Crystal, Method, SO₂ binding strength [kJ/mol], CO₂ binding strength [kJ/mol], Df [Å], Void fraction [%]
Zn(pyrazine)[Pt(CN)4] at −0.4% strain, r2SCAN-D4, 69.0, 41.7, 3.9, 52.4